First-principles data

Calculations on CTe2 (space group Cmce) with r²SCAN+D3(BJ) yield a unit cell volume (Z = 4) of 410.1 Å³.